Formula  Symmetry  Theory  ΔEf [eV/atom]
Cr₆V₅Ta  Cmmm  r2SCAN  0.05
NiCo2Sn2  Pmma  PET-OMat-S (machine-learned potential)  -0.10